Simulation summary

CuMg₂GaS₄ in I4̄2m, tetragonal, S monovacancy by HSE06 hybrid DFT → (0/+2) CTL above the VBM 0.91 eV, (0/+2) CTL below the CBM 2.05 eV
Li₂NiCl₅ in Cmcm, orthorhombic by HSE06 hybrid DFT → maximum absolute site-projected moment within Ni spheres 1.08 μB